Calculated properties

Task: estimate the r2SCAN result for Hf2NbZn6 (P6/mmm).
Answer: g(E_F) 0.58 per eV per atom

Q: What does r2SCAN give for ZrSi2 (Fddd)?
A: The unscreened plasma frequency is 5.58 eV, the root mean square (RMS) electron velocity on the Fermi surface is 7.93 ×10⁵ m/s, the ρ_0λ product is 13.1 ×10⁻¹⁶ Ω m², the min. plasma freq. is 5.29 eV, the plasma frequency along the direction where it is highest is 5.87 eV and the ρ × λ (best axis) is 11.3 ×10⁻¹⁶ Ω m².